When the 119Sn Mössbauer parameters of monoclinic Bi$_{2}$ZnSnO$_{6}$ (bismuth zinc tin oxide) (space group P2$_{1}$/c, #14) is calculated with DFT (r2SCAN), the Sn isomer shift relative to CaSnO$_{3}$ or SnO$_{2}$ is 0.21 mm/s, the Sn Mössbauer ΔE$_{Q}$ is -0.18 mm/s, the V$_{zz}$(Sn) is 2.04 ×10²¹ V/m² and the EFG asymmetry parameter η at the Sn site is 0.67. When the 119Sn Mössbauer parameters of monoclinic Rb$_{2}$Tl$_{2}$SnBr$_{6}$ (rubidium thallium tin bromide) (space group C2/m, #12) is calculated with r²SCAN+rVV10, the Sn isomer shift relative to CaSnO$_{3}$ or SnO$_{2}$ is 4.21 mm/s, the Sn Mössbauer ΔE$_{Q}$ is -0.03 mm/s, the V$_{zz}$(Sn) is 0.40 ×10²¹ V/m² and the EFG asymmetry parameter η at the Sn site is 0.07. We ran DFT (r2SCAN) on the 119Sn Mössbauer parameters of orthorhombic LaRh$_{3}$SnB (lanthanum rhodium tin boride) (space group Cmcm, #63) and found that its Sn isomer shift relative to CaSnO$_{3}$ or SnO$_{2}$ is 1.77 mm/s, its Sn Mössbauer ΔE$_{Q}$ is 1.42 mm/s, its V$_{zz}$(Sn) is -17.2 ×10²¹ V/m² and its EFG asymmetry parameter η at the Sn site is 0.08. When the 119Sn Mössbauer spectrum of Sc5Zn2Sn (space group I4/mcm) is calculated with DFT (r2SCAN), the Sn isomer shift relative to CaSnO$_{3}$ or SnO$_{2}$ is 1.70 mm/s, the Sn Mössbauer ΔE$_{Q}$ is 0.34 mm/s, the V$_{zz}$(Sn) is -4.16 ×10²¹ V/m² and the EFG asymmetry parameter η at the Sn site is 0.00. We ran DFT (r2SCAN) on the 119Sn Mössbauer parameters of monoclinic BaAg$_{2}$SnF$_{8}$ (barium silver tin fluoride) (space group P2/m, #10) and found that its Sn isomer shift relative to CaSnO$_{3}$ or SnO$_{2}$ is -0.22 mm/s, its Sn Mössbauer ΔE$_{Q}$ is -0.71 mm/s, its V$_{zz}$(Sn) is 8.48 ×10²¹ V/m² and its EFG asymmetry parameter η at the Sn site is 0.22. We ran r²SCAN+rVV10 on the 119Sn Mössbauer parameters of rhombohedral K$_{2}$PbSnBr$_{6}$ (potassium lead tin bromide) (space group R3, #146) and found that its Sn isomer shift relative to CaSnO$_{3}$ or SnO$_{2}$ is 4.16 mm/s, its Sn Mössbauer ΔE$_{Q}$ is -0.01 mm/s, its V$_{zz}$(Sn) is 0.145 ×10²¹ V/m² and its EFG asymmetry parameter η at the Sn site is 0.00. We ran DFT (r2SCAN) on the 119Sn Mössbauer parameters of orthorhombic Cu$_{2}$SnS$_{3}$ (copper tin sulfide) (space group Imm2, #44) and found that its Sn isomer shift relative to CaSnO$_{3}$ or SnO$_{2}$ is 1.81 mm/s, its Sn Mössbauer ΔE$_{Q}$ is 0.87 mm/s, its V$_{zz}$(Sn) is -10.0 ×10²¹ V/m² and its EFG asymmetry parameter η at the Sn site is 0.55. We ran DFT (r2SCAN) on the 119Sn Mössbauer parameters of cubic Ca-Sc-Ag-Sn compound CaScAgSn (space group F$\bar{4}$3m, #216) and found that its Sn isomer shift relative to CaSnO$_{3}$ or SnO$_{2}$ is 1.89 mm/s and its Sn Mössbauer ΔE$_{Q}$ is 0.00 mm/s. We ran r²SCAN+rVV10 on the 119Sn Mössbauer parameters of monoclinic Ba$_{2}$SnSbAs (space group P2$_{1}$/m, #11) and found that its Sn isomer shift relative to CaSnO$_{3}$ or SnO$_{2}$ is 2.23 mm/s, its Sn Mössbauer ΔE$_{Q}$ is 1.02 mm/s, its V$_{zz}$(Sn) is -12.2 ×10²¹ V/m² and its EFG asymmetry parameter η at the Sn site is 0.14. When the 119Sn Mössbauer spectrum of SrAg3Sn (space group Cm) is calculated with DFT (r2SCAN), the Sn isomer shift relative to CaSnO$_{3}$ or SnO$_{2}$ is 1.90 mm/s, the Sn Mössbauer ΔE$_{Q}$ is -0.60 mm/s, the V$_{zz}$(Sn) is 6.96 ×10²¹ V/m² and the EFG asymmetry parameter η at the Sn site is 0.43. When the 119Sn Mössbauer parameters of tetragonal Sr-Pd-Sn-Bi compound Sr$_{2}$Pd$_{4}$SnBi$_{3}$ (space group P$\bar{4}$m2, #115) is calculated with r²SCAN+rVV10, the Sn isomer shift relative to CaSnO$_{3}$ or SnO$_{2}$ is 2.05 mm/s, the Sn Mössbauer ΔE$_{Q}$ is 1.02 mm/s, the V$_{zz}$(Sn) is -12.3 ×10²¹ V/m² and the EFG asymmetry parameter η at the Sn site is 0.00. We ran DFT (r2SCAN) on the 119Sn Mössbauer parameters of tetragonal TiSn$_{2}$O$_{4}$ (titanium tin oxide) (space group P4$_{2}$/mbc, #135) and found that its Sn isomer shift relative to CaSnO$_{3}$ or SnO$_{2}$ is 2.99 mm/s, its Sn Mössbauer ΔE$_{Q}$ is 1.98 mm/s, its V$_{zz}$(Sn) is -23.3 ×10²¹ V/m² and its EFG asymmetry parameter η at the Sn site is 0.37. We ran DFT (r2SCAN) on the 119Sn Mössbauer parameters of monoclinic Cu-In-Sn compound Cu$_{2}$In$_{2}$Sn (space group C2/c, #15) and found that its Sn isomer shift relative to CaSnO$_{3}$ or SnO$_{2}$ is 2.50 mm/s, its Sn Mössbauer ΔE$_{Q}$ is -1.05 mm/s, its V$_{zz}$(Sn) is 12.6 ×10²¹ V/m² and its EFG asymmetry parameter η at the Sn site is 0.11. When the 119Sn Mössbauer spectrum of LiRhSn4 (space group I4/mcm) is calculated with DFT (r2SCAN), the Sn isomer shift relative to CaSnO$_{3}$ or SnO$_{2}$ is 2.23 mm/s, the Sn Mössbauer ΔE$_{Q}$ is 0.69 mm/s, the V$_{zz}$(Sn) is -7.75 ×10²¹ V/m² and the EFG asymmetry parameter η at the Sn site is 0.66. We ran r²SCAN+rVV10 on the 119Sn Mössbauer parameters of tetragonal CsBa$_{2}$SnS$_{4}$Cl (space group I4/mcm, #140) and found that its Sn isomer shift relative to CaSnO$_{3}$ or SnO$_{2}$ is 1.20 mm/s, its Sn Mössbauer ΔE$_{Q}$ is 0.48 mm/s, its V$_{zz}$(Sn) is -5.81 ×10²¹ V/m² and its EFG asymmetry parameter η at the Sn site is 0.00. We ran DFT (r2SCAN) on the 119Sn Mössbauer parameters of orthorhombic La-Rh-Sn compound LaRh$_{5}$Sn$_{2}$ (space group Immm, #71) and found that its Sn isomer shift relative to CaSnO$_{3}$ or SnO$_{2}$ is 1.63 mm/s, its Sn Mössbauer ΔE$_{Q}$ is -0.85 mm/s, its V$_{zz}$(Sn) is 10.2 ×10²¹ V/m² and its EFG asymmetry parameter η at the Sn site is 0.17.